Simulation summary

| Formula | Space group | System | Theory | VBM depth below vacuum (semi-local functional) [eV] | Surface electron affinity (semilocal DFT) [eV] |
|---|---|---|---|---|---|
| Ti2Si2O7(110) surface | C2/m, no. 12 | against: water | DFT-r2SCAN | 4.51 | 3.47 |